| Compound | Symmetry | System | Theory | Remark | Top optical phonon [cm⁻¹] |
|---|---|---|---|---|---|
| Al2Ga2BP5 | R3m, no. 160 | - | GFN1-xTB (tight binding) | without LO-TO splitting | 640 |
| Rh2TiHf3 | P4/mmm, no. 123 | - | PBEsol | without LO-TO splitting | 241 |
| Zn5Hg2Se7 | I-4m2, no. 119 | - | r2SCAN | without LO-TO splitting | 234 |
| ScInAl2N4 | P-4m2 | at 7.5 GPa | PBEsol | without LO-TO splitting | 768 |
| CdCs2S2 | Ibam, no. 72 | biaxial ε_∥ = +0.8%, (010) plane | PBEsol | without LO-TO splitting | 266 |
| Mn2NbO6 | C2/m, no. 12 | - | rVV10 | without LO-TO splitting | 611 |
| Ba2STe | P4/mmm | - | r2SCAN | without LO-TO splitting | 134 |
| Zr2TaN3 | Immm | on the lattice of Zr2VN3 | MACE-MPA-0 (machine-learned potential) | without LO-TO splitting | 516 |